Computed values

## Na2Pd6P in Fm-3m
r2SCAN results
unscreened plasma energy of the conduction electrons: 3.57 eV
Q_LSP (−ε′/ε″) at 633 nm: 0.53
fraction of incident sunlight absorbed by an opaque specimen: 44 %
visible light transmission (VLT) through a 10 nm film: 43 %
average imaginary part of the interband relative permittivity (800–2500 nm): 35